Compound, Symmetry, Functional, Result
CoAuSn8, C222, WC, unit cell volume 473.1 Å³; number of formula units Z 2
RbLiZnS2, C2/c, PET-OMat-S (machine-learned potential), cell volume V 458.0 Å³; number of atoms in the cell 20; volume per atom 22.90 Å³
ScTeBr, Pmmn, rev-vdW-DF2, conventional cell volume (6 atoms) 180.7 Å³; volume per atom 30.12 Å³
Cs3TaO8, I-42m, PET-OMat-S (machine-learned potential), cell volume V (24 atoms) 480.5 Å³; volume per atom 20.02 Å³
BaRh2GeAs, Fmm2, GGA-PBEsol, volume of the conventional unit cell 416.5 Å³; number of atoms in the cell 20
CaPbF6, R-3, GGA-PBE, "cell volume V (hexagonal axes, 24 atoms) 472.3 Å³; volume per atom 19.68 Å³"
Au2In3Sn, R3m, r²SCAN, unit-cell volume (hexagonal axes) 432.2 Å³; number of formula units Z 3
ordered Zr0.5Hf0.5S1.5Te0.5, P3m1, DFT-LDA, volume of the conventional unit cell 138.7 Å³; number of atoms in the cell 6
FrCdI2Cl, P4/mmm, GGA-PBEsol, volume of the unit cell 184.2 Å³; number of formula units Z 1
Ag2Te, Pbcm, HSE, cell volume (Z = 4) 345.1 Å³
MgTiAu2, Fm-3m, r²SCAN, volume of the unit cell 273.9 Å³; number of formula units Z 4
WTaSi4C6, P3m1, GGA-PBEsol, conventional cell volume 136.3 Å³; number of formula units Z 1
ReCr5, Cmmm, r²SCAN, unit-cell volume 142.7 Å³; number of atoms in the cell 12; volume per atom 11.90 Å³
BaFeSi, P21/m, r²SCAN, unit cell volume (6 atoms) 166.1 Å³
Na4BrCl3, Pm-3m, GGA-PBEsol, volume of the conventional unit cell 185.3 Å³; number of formula units Z 1
ordered AlP0.5As0.5, P-4m2, PET-OMat-S (machine-learned potential), volume of the unit cell (4 atoms) 88.61 Å³